DFT results

Compound & Space group & Method & Result \\
\hline
ScRuP & P-62m, hexagonal & r2SCAN & unit cell volume 134.0 Å³; number of atoms in the cell 9 \\
CrTiWN3 & P3m1, trigonal & PBEsol & unit cell volume 55.01 Å³; number of formula units Z 1 \\
NbHf2SiC4 & P3m1, trigonal & MACE-MPA-0 (machine-learned potential) & unit cell volume (8 atoms) 114.9 Å³ \\
TaP & P-6m2 & WC & unit cell volume (2 atoms) 31.16 Å³ \\
LuAlWO6 & P312, trigonal & HSE06 & unit cell volume 103.0 Å³; number of formula units Z 1; volume per atom 11.45 Å³ \\
TiTaNbN3 & Imm2, orthorhombic & LDA & unit cell volume (12 atoms) 119.9 Å³; volume per atom 9.988 Å³ \\
AlB3N2Sb2 & Pmm2 & rev-vdW-DF2 & unit cell volume 120.3 Å³; number of formula units Z 1 \\
MgSc3N & Pm-3m, cubic & PET-OMat-S (machine-learned potential) & unit cell volume (Z = 1) 92.64 Å³ \\
Ag3AuAl2 & Amm2, orthorhombic & PBEsol & unit cell volume 192.0 Å³; number of formula units Z 2 \\
ordered In0.75Al0.25As & Pmm2, orthorhombic & HSE06 & unit cell volume (8 atoms) 215.6 Å³; volume per atom 26.95 Å³ \\
ordered Cs0.75Rb0.25I & Pm-3m, cubic & PET-OMAD-S (machine-learned potential) & unit cell volume 432.0 Å³; number of atoms in the cell 8 \\
TaNb2W6Al3 & Immm, orthorhombic & r2SCAN & unit cell volume (24 atoms) 384.6 Å³ \\
SiGe & Pmma, orthorhombic & r²SCAN+rVV10 & unit cell volume 85.16 Å³; number of formula units Z 2 \\
HfGeO4 & I4_1/a, tetragonal & PBEsol & unit cell volume 244.8 Å³; number of formula units Z 4 \\
cubic Laves phase HfCo2 & - & LAK & unit cell volume 348.5 Å³; number of atoms in the cell 24 \\
ZrO2 & Pbca, orthorhombic & r2SCAN & unit cell volume 320.4 Å³; number of formula units Z 8 \\
RuO2 & P4_2/mnm, tetragonal & MACE-MPA-0 (machine-learned potential) & unit cell volume (6 atoms) 65.84 Å³ \\
AgTaWO6 & R3, rhombohedral & HSE06 & unit cell volume (hexagonal axes) 349.4 Å³; number of formula units Z 3 \\
CoAg3Zn4 & P4/mmm, tetragonal & PBEsol & unit cell volume (Z = 1) 113.5 Å³; volume per atom 14.18 Å³ \\
WO3 & R-3c, rhombohedral & PBEsol & unit cell volume (hexagonal axes, Z = 6) 330.3 Å³ \\
CdGaAlSnAs4 & I-4, tetragonal & HSE06 & unit cell volume 406.7 Å³; number of formula units Z 2 \\
Ni2Zr(CN2)N2 & C2/m, monoclinic & r²SCAN+rVV10 & unit cell volume 362.9 Å³; number of atoms in the cell 32; volume per atom 11.34 Å³ \\
PtAl3 & P6_3/mmc, hexagonal & SevenNet-l3i5 (machine-learned potential) & unit cell volume 129.0 Å³; number of atoms in the cell 8 \\
WMoO5 & I-42d, tetragonal & r²SCAN+rVV10 & unit cell volume 714.6 Å³; number of formula units Z 8; volume per atom 12.76 Å³ \\
ordered Sn0.5Ge0.5 & F-43m, cubic & GFN1-xTB (tight binding) & unit cell volume 226.2 Å³; number of atoms in the cell 8; volume per atom 28.28 Å³ \\
Zn2SeTe & I-42m, tetragonal & r2SCAN & unit cell volume 816.6 Å³; number of formula units Z 8 \\
CeS2 & Fm-3m, cubic & SevenNet-0 (machine-learned potential) & unit cell volume 282.7 Å³; number of formula units Z 4 \\
CaCu2Si2 & I4/mmm, tetragonal & PBEsol & unit cell volume 157.3 Å³; number of atoms in the cell 10 \\
monoclinic KYbW2O8 & - & revPBE & unit cell volume (48 atoms) 674.4 Å³; volume per atom 14.05 Å³ \\
HfZr2N3 & P-3m1, trigonal & PET-OMAD-S (machine-learned potential) & unit cell volume (6 atoms) 69.87 Å³; volume per atom 11.64 Å³ \\
SrSc2TiO6 & P4/mmm, tetragonal & HSE06 & unit cell volume 123.9 Å³; number of atoms in the cell 10 \\
Sr7Cu16MnO24 & P1, triclinic & r²SCAN+U & unit cell volume (Z = 1) 623.5 Å³ \\